1. RbCuTe (space group P-6m2): r²SCAN+rVV10 energy above hull 14 meV/atom, cohesive energy 3.16 eV/atom, density 5.06 g/cm³, formation energy with spin-orbit coupling -0.668 eV/atom
2. Ba3Bi2F12 (space group P1): DFT (r2SCAN) energy above hull 68 meV/atom, cohesive energy 4.67 eV/atom, density 6.03 g/cm³, formation energy with spin-orbit coupling -3.355 eV/atom